First-principles data

[hybrid DFT (HSE06)] RbLiFe2Cl8 (C2/m): calculated smallest direct band-gap energy Eg,dir = 3.59 eV
[r²SCAN+rVV10] C9H6BrNO2 (P21/c): dNN(C–Br) = 1.90 Å
[r²SCAN+rVV10] MoSi2N4 monolayer/Ti(0001): work per unit area to rigidly separate the interface = 1.317 J/m², interlayer spacing at the contact = 2.24 Å, contact work function = 4.680 eV, sheet-induced vacuum level shift = -0.990 eV
[DFT (r2SCAN)] HfMn2Ge2 (I4/mmm): PDOS(EF) of hafnium 5d orbitals per eV per atom of Hf = 0.57, PDOS(EF) of manganese 3d orbitals per eV per atom of Mn = 0.66, PDOS(EF) of germanium 4s orbitals per eV per atom of Ge = 0.007, PDOS(EF) of germanium 4p orbitals per eV per atom of Ge = 0.13